DFT results

compound & space group & method & remark & total magnetic moment per atom [μB per atom] \\
\hline
U$_{2}$PtC$_{2}$ & I4/mmm & r²SCAN & - & 0.65 \\
Heusler YPd$_{2}$Sn & - & r2SCAN+rVV10 & - & 0.00 \\
TlP & F-43m & r²SCAN & - & 0.00 \\
Pb2LaO3I & P4/nmm & HSE06+D3 & - & 0.00 \\
NaSrAu$_{4}$ & Imm2 & GGA-PBEsol & - & 0.00 \\
CuFe5S8 & C2 & r²SCAN & - & 0.36 \\
Sr3As10P4 & P21/c & r2SCAN+rVV10 & - & 0.00 \\
Li$_{2}$SnSe$_{3}$ & R$\bar{3}$ & r2SCAN+rVV10 & - & 0.00 \\
Sr$_{2}$CrO$_{4}$ & Fmmm & GGA-PBEsol & not the ground state; doubtful: it relaxed to a cell whose proportions differ from the given one's by over 8% & 0.00 \\
MgSnF6 & R-3 & r2SCAN+rVV10 & - & 0.00 \\
BeV$_{2}$O$_{6}$ & I4/mmm & r²SCAN & - & 0.00 \\
fcc Sn & - & r²SCAN & - & 0.00 \\
K2CoMnS4 & I-4 & r²SCAN & - & 0.00 \\
B2H5Cl & P21 & r2SCAN+rVV10 & - & 0.00 \\
Y2Ni2I & R-3m & r2SCAN+rVV10 & - & 0.00 \\
Li$_{3}$Pd$_{8}$Pb$_{5}$ & Pm$\bar{3}$m & r2SCAN+rVV10 & - & 0.00 \\